1. Ag7Al (space group Fmmm): r2SCAN+SOC unit cell volume (32 atoms) 542.8 Å³
2. Cd2SeS (space group P-4m2, No. 115): r2SCAN+rVV10 unit cell volume 106.6 Å³, number of formula units Z 1, volume per atom 26.66 Å³